Simulation summary

* Y3SbO7 (space group P-1): r²SCAN ⟨V_Bader⟩(Y) 12.5 Å^3, ⟨V_Bader⟩(Sb) 9.1 Å^3, ⟨V_Bader⟩(O) 14.2 Å^3
* Mn9Au31 (space group P4/m): r²SCAN ⟨V_Bader⟩(Mn) 11.1 Å^3, ⟨V_Bader⟩(Au) 18.7 Å^3
* Ti2S3 (space group P-31c): r²SCAN ⟨V_Bader⟩(Ti) 9.3 Å^3, ⟨V_Bader⟩(S) 23.3 Å^3
* C24H10N2Na2O18Zn4 (space group C2/m): r²SCAN+rVV10 ⟨V_Bader⟩(Na) 8.6 Å^3, ⟨V_Bader⟩(Zn) 10.8 Å^3, ⟨V_Bader⟩(C) 8.0 Å^3, ⟨V_Bader⟩(O) 16.3 Å^3, ⟨V_Bader⟩(N) 13.7 Å^3, ⟨V_Bader⟩(H) 5.8 Å^3